Calculated properties

Sb2Ga2AlN5 [R3m] was studied in r2SCAN, where its cell volume V (hexagonal axes, 30 atoms) equals 439.1 Å³. Within r2SCAN, copper(II) metaborate [P2_1/c] is found to have a unit cell volume of 129.1 Å³ and a number of formula units Z of 2. Within r2SCAN+rVV10, Zn6Eu11Sb12 [C2/m] is found to have a volume of the conventional unit cell of 1652 Å³ and a number of formula units Z of 2. Ir2BiTe3 [P-3m1] was studied in r2SCAN+rVV10, where its unit cell volume (12 atoms) equals 299.2 Å³. La2CoAuN [P4/mmm] was studied in r2SCAN, where its volume of the unit cell equals 102.3 Å³ and its number of formula units Z equals 1. AlGa2In2P5 [R3m] was studied in AM05, where its unit cell volume (hexagonal axes) equals 669.1 Å³ and its number of formula units Z equals 3. Within r2SCAN, AuPtZrHf [P4mm] is found to have a unit-cell volume (Z = 1) of 76.36 Å³ and a volume per atom of 19.09 Å³. Ga2SeS [P-3m1] was studied in PBE+D3(BJ), where its conventional cell volume (8 atoms) equals 183.8 Å³. Within r2SCAN, MgTiCuZn [F-43m] is found to have a volume of the conventional unit cell (Z = 4) of 240.9 Å³ and a volume per atom of 15.06 Å³. Cs2RbK3At6 [Cm] was studied in r2SCAN, where its volume of the conventional unit cell (24 atoms) equals 1292 Å³. Within r2SCAN, MoCrTa4Ti4 [P-1] is found to have a unit cell volume (10 atoms) of 166.6 Å³ and a volume per atom of 16.66 Å³. HfCa6Se2S6 [Fm-3m] was studied in HSE06, where its cell volume (60 atoms) equals 1506 Å³. Within LDA, TiPbO2Te [P4/mmm] is found to have a cell volume (Z = 1) of 88.22 Å³. Sc2GaN3 [P-3m1] was studied in SCAN, where its cell volume V equals 64.10 Å³ and its number of formula units Z equals 1. Within MACE-MPA-0 (machine-learned potential), PdPt5 [Cmmm] is found to have a cell volume of 187.3 Å³ and a number of formula units Z of 2. Within r2SCAN, Ga7Zn2Ca2Sr [R-3m] is found to have a volume of the unit cell (hexagonal axes) of 711.8 Å³ and a number of atoms in the cell of 36.